{"formula": "Cu4Cd2SiGeS8", "sg": "Amm2, orthorhombic", "xc": "DFT-PBEsol", "cell volume [Å³]": 611.5, "number of formula units Z": 2}
{"formula": "BaCaAsH", "sg": "P63mc", "xc": "r2SCAN+rVV10", "cell volume [Å³]": 223.3, "number of atoms in the cell": 8}
{"formula": "RhAl2", "sg": "Cmcm", "xc": "DFT (LDA)", "volume of the conventional unit cell (Z = 4) [Å³]": 164.0}
{"formula": "Hg4SSe3", "sg": "Cm, monoclinic", "xc": "DFT-r2SCAN", "volume of the unit cell [Å³]": 458.7, "number of formula units Z": 2}
{"formula": "PtTe2", "sg": "P-3m1, trigonal", "xc": "rev-vdW-DF2", "volume of the unit cell [Å³]": 75.27, "number of formula units Z": 1}
{"formula": "ZnCdTe2", "sg": "P-4m2", "xc": "PET-OMat-S (machine-learned potential)", "unit cell volume (4 atoms) [Å³]": 131.3, "volume per atom [Å³]": 32.82}
{"formula": "YNi2Cu4", "sg": "I4/mmm, tetragonal", "xc": "DFT-r2SCAN", "conventional cell volume [Å³]": 186.2, "number of formula units Z": 2, "volume per atom [Å³]": 13.30}
{"formula": "Cd5HgSSe5", "sg": "P3m1, trigonal", "xc": "PET-MAD-S 1.6 (machine-learned potential)", "unit cell volume [Å³]": 340.7, "number of atoms in the cell": 12}
{"formula": "YGaAl2O6", "sg": "R32", "xc": "DFT (LDA)", "conventional cell volume (hexagonal axes, Z = 3) [Å³]": 281.9, "volume per atom [Å³]": 9.397}
{"formula": "Mg4NiSiH4", "sg": "P-42m", "xc": "DFT-r2SCAN", "cell volume [Å³]": 131.8, "number of atoms in the cell": 10, "volume per atom [Å³]": 13.18}
{"formula": "Cu2MgSiTe4", "sg": "I-4, tetragonal", "xc": "PBE0+SOC", "cell volume (16 atoms) [Å³]": 449.5}
{"formula": "Ba3La2Al2O7(O2)2", "sg": "I4mm", "xc": "DFT-r2SCAN", "volume of the conventional unit cell (Z = 2) [Å³]": 509.4, "volume per atom [Å³]": 14.15}
{"formula": "KCaCuMg2V3O12", "sg": "C2/c, monoclinic", "xc": "r2SCAN+U", "volume of the unit cell [Å³]": 1033, "number of formula units Z": 4}
{"formula": "Al2RhO5", "sg": "P4/mmm, tetragonal", "xc": "DFT-r2SCAN", "unit cell volume (8 atoms) [Å³]": 88.16, "volume per atom [Å³]": 11.02}
{"formula": "tetragonal TlSe", "xc": "B3LYP", "unit-cell volume (16 atoms) [Å³]": 524.0}
{"formula": "CrF3", "sg": "Fd-3m, cubic", "xc": "r2SCAN+U", "cell volume (Z = 16) [Å³]": 1053, "volume per atom [Å³]": 16.45}